crystal, space group, theory, result
wurtzite ZnSe, P63mc, SevenNet-0 (machine-learned potential), unit-cell volume 94.80 Å³; number of formula units Z 2
Ba₂ZnSi₂O₇, "C2/c, no. 15", r2SCAN meta-GGA, conventional cell volume 714.7 Å³; number of atoms in the cell 48
Sc₂GaO₄, "C2/m, no. 12", r2SCAN meta-GGA, volume of the unit cell (28 atoms) 353.9 Å³
Li₃Bi (lithium bismuthide), "Cmcm, no. 63", DFT (PBEsol), unit cell volume (Z = 4) 328.3 Å³